Calculated properties

Within hybrid DFT (HSE06), Sc₂SiTe in P6₃/mmc is found to have a theoretical bandgap energy of 0.0 eV. Within hybrid DFT (HSE06), TiFe₂O₄ in C2/c is found to have a theoretical bandgap energy of 1.8 eV. Experiment gives TiFe2O4 (Fd-3m) a band gap of 2.12 eV. Within hybrid DFT (HSE06), AmFrCl₃ in I4/mcm is found to have a theoretical bandgap energy of 1.9 eV. Within hybrid DFT (HSE06), BaMg2Ru2O7 in I4/mmm is found to have a theoretical bandgap energy of 0.0 eV. Within hybrid DFT (HSE06), CrPtGeO₆ in P4₂nm is found to have a theoretical bandgap energy of 1.6 eV. Within hybrid DFT (HSE06), Ni₂Ti₄P₃ in Amm2 is found to have a theoretical bandgap energy of 0.0 eV. Within revPBE+D3, Ta₂Tl₄S₁₁ in P-1 (remark: D3 may have made this false; it relaxed far from the starting structure) is found to have a theoretical bandgap energy of 1.5 eV. a (101)-oriented Ru₄VHf₅ surface in P4/mmm (12.6 Å film) was studied in DFT (r2SCAN) (remark: not the ground state; doubtful), where its theoretical bandgap energy equals 0.0 eV. Within hybrid DFT (HSE06), In₆Hf₄ZnMg in C2/m is found to have a theoretical bandgap energy of 0.0 eV. Within BLYP, Ga₂AlPAs₂ in I-4m2 (+3% uniaxial strain along [100]) is found to have a theoretical bandgap energy of 1.0 eV. Within DFT (r2SCAN), NbSrF₆ in C2 is found to have a theoretical bandgap energy of 0.9 eV. Re2CoAl3 in P4/mmm was studied in DFT (r2SCAN), where its theoretical bandgap energy equals 0.0 eV.